[DFT-r2SCAN] Sr2NdOsO6 in C2/m (remark: 4f moments left out): magnetic moment = 0.00 μB/formula unit
[HSE06+D3] F48MoSe7 in R-3, No. 148: total magnetization per formula unit = 0.00 μ_B